Calculations on PtTe$_{2}$ (Pa-3, No. 205) with DFT-r2SCAN yield a crystal density of 10.16 g/cm^3, a mean nearest-neighbour (NN) spacing of 2.739 Å, a unit-cell edge length a of 6.652 Å and a ⟨d⟩ from the Pt site to its 6 NNs of 2.739 Å. When PtTe2 (moncheite, P-3m1) is measured, the density is 10.16 g/cm³.
Calculations on FeMn$_{2}$Nb$_{3}$C (Fd-3m, No. 227) (double counting: fixed, bands: pbesol, kelvin: 600) with PBEsol+DMFT at 600 K with a fixed double counting, paramagnetic yield a band gap of the paramagnetic state from DMFT of 0.0 eV, a DMFT mass enhancement 1/Z of 2.50, a coefficient of the T-linear electronic heat capacity per formula unit in DMFT of 67.4 mJ/(mol K²), a largest long-lived local moment of the paramagnet along a single axis from dynamical mean-field theory of 1.59 μB and a maximum instantaneous local moment along a single axis (DMFT) of 2.57 μB.
With DFT-r2SCAN, we obtain for the double perovskite RuNiLa$_{2}$O$_{6}$(001) surface (top layer 2 O, then NiRu, from the bulk band edges) a surface ionization energy of 4.78 eV.
Calculations on Al3UMo4O20 (P-1) with r2SCAN+U yield a crystal density of 4.04 g/cm^3 and a formation energy with respect to competing phases of 114 meV atom⁻¹.
Calculations on MnCo$_{5}$MgO$_{12}$ (P1, No. 1) with r2SCAN+U+rVV10 yield an electron effective mass of 5.60 m0.
Calculations on Ti$_{2}$MnMgO$_{6}$ (R3, No. 146) with r2SCAN+U yield an ab-plane hole mass of 7.1 m0 and a hole effective mass along the c axis of 5.1 m0.
Calculations on ordered BaSe$_{0.5}$Te$_{0.5}$ (P4/nmm, No. 129) with DFT-HSE06 yield a calculated energy gap of 2.36 eV.
With r2SCAN with HSE06 band edges, we obtain for crystalline CrNb on amorphous Al2O3 with 7 O/nm² between them (remark: a learned potential made the glass; doubtful) a p-SBH of 4.046 eV.
Calculations on AlInO2 (I4mm) (-1% uniaxial strain along [110]) with DFT-r2SCAN yield a minimum optical phonon frequency ω$_{min}$ at the Γ point (imaginary modes negative) of 205.9 1/cm, an average electronic part of the relative permittivity of 4.483 and an isotropically averaged refractive index n(λ → ∞) of 2.117.
Calculations on V$_{8}$C$_{7}$ (P4$_{3}$32, No. 212) (T/K = 600) with DFT-r2SCAN yield a median mean free path of heat-carrying phonons of 70 nm, a thermal-conductivity-weighted median phonon group velocity of 5.2 km s⁻¹ and a median τ of heat-carrying phonons of 12 ps.
With DFT-HSE06, we obtain for the TlH$_{2}$PO$_{4}$(100) surface (P2$_{1}$/c, No. 14) (top layer a half layer of H, then O, from the bulk band edges) a conduction band minimum below the vacuum level of 2.32 eV.
Calculations on AuLa$_{4}$Ge (Pnma, No. 62) with DFT-r2SCAN yield a saturation magnetization of 0.073 T and a P(E$_{F}$) of 37 %.